tetragonal TaMo₃ (No. 123) was studied in DFT-PBE, where its unit cell volume equals 65.15 Å³ and its number of formula units Z equals 1. Ca2US4 (Pbam) was studied in DFT-r2SCAN, where its unit cell volume equals 343.6 Å³, its number of formula units Z equals 2 and its volume per atom equals 24.54 Å³. Within MACE-MPA-0 (machine-learned potential), HfSn2SiO8 (C2) is found to have a unit cell volume (Z = 2) of 527.3 Å³. Within DFT-r2SCAN, orthorhombic GeO₂ (No. 33) (remark: doubtful: two programs disagree under PBEsol) is found to have a unit cell volume of 185.1 Å³ and a number of formula units Z of 4. tetragonal TaPd₁₂Zn₃ (No. 123) was studied in DFT-r2SCAN, where its unit cell volume (Z = 1) equals 235.5 Å³ and its volume per atom equals 14.72 Å³. monoclinic Cd₄SeTe₃ (No. 6) was studied in DFT-r2SCAN, where its unit cell volume equals 268.8 Å³ and its number of formula units Z equals 1. monoclinic La₂ZnTiO₆ (No. 14) was studied in r2SCAN+rVV10, where its unit cell volume equals 244.8 Å³ and its number of atoms in the cell equals 20. Within r2SCAN+D3(BJ), monoclinic La₃Ru₂Si₃ (No. 12) is found to have a unit cell volume (16 atoms) of 364.3 Å³. Within ωB97X, rhombohedral BaCaPCl (No. 160) is found to have a unit cell volume (hexagonal axes) of 372.8 Å³ and a number of atoms in the cell of 12. Within DFT-PBEsol, orthorhombic Ba₂AuN (No. 63) is found to have a unit cell volume of 416.4 Å³ and a number of formula units Z of 4. Within r2SCAN+rVV10, Cs2SiP2 (Ibam) is found to have a unit cell volume of 647.0 Å³ and a number of atoms in the cell of 20. Na2HgO2 (I4/mmm) was studied in PET-OMAD-S (machine-learned potential), where its unit cell volume (Z = 2) equals 154.4 Å³.